r2SCAN+rVV10 gives triclinic As6Br2CaHg3O18 in P1, No. 1 a volume of the unit cell (30 atoms) of 429.6 Å³.
r²SCAN predicts that triclinic Ag2MgO2 in P-1, No. 2 has a volume of the unit cell of 1123 Å³ and a number of atoms in the cell of 80.
LDA predicts that TiNb2CoCu6 in P4mm has a volume of the unit cell (Z = 1) of 125.9 Å³.
r²SCAN predicts that orthorhombic B2Os2Sm in Fddd, No. 70 has a volume of the unit cell (Z = 8) of 594.0 Å³.